First-principles data

* InAlN2 (space group R-3m, no. 166): PET-OMat-S (machine-learned potential) conventional cell volume (hexagonal axes) 128.4 Å³, number of formula units Z 3
* BaCaSe2 (space group P4/mmm): r2SCAN unit cell volume 128.3 Å³, number of atoms in the cell 4, volume per atom 32.07 Å³
* SnSi3C2Ge2 (space group Pmm2): GFN1-xTB (tight binding) cell volume (8 atoms) 136.2 Å³, volume per atom 17.03 Å³
* AlPtNi12Cu2 (space group I4/mmm, no. 139): r2SCAN unit cell volume (32 atoms) 354.0 Å³